First-principles data

Calculations on NaCmF4 (P3) with r²SCAN yield a conduction-band density-of-states effective mass of 15 m_0, a Nc at 300 K of 1.5e+21 cm⁻³, a gap to the next-higher conduction band in the same spin channel of 0.05 eV, an energy separation to the opposite-spin conduction band minimum of 0.09 eV, a hole density-of-states effective mass of 35 m_0 and an effective density of states at the valence band edge at 300 K of 5.3e+21 cm⁻³.